Crystal & Symmetry & Method & Result \\
\hline
tetragonal ordered MgTe$_{0.8}$S$_{0.2}$ & I$\bar{4}$m2 & r2SCAN+rVV10 & hydrostatic piezoelectric charge coefficient 0.0 pC/N; max. piezoelectric shear coefficient d$_{shear}$ 10.7 pC/N; max. thickness-shear k² 3.0 % \\
hexagonal actinium nitride & P6$_3$mc & r²SCAN & hydrostatic piezoelectric charge coefficient 12.9 pC/N; minimum principal strain per unit electric field along the polar axis -20.2 pC/N; max. piezoelectric shear coefficient d$_{shear}$ 57.3 pC/N; max. thickness-shear k² 22.6 % \\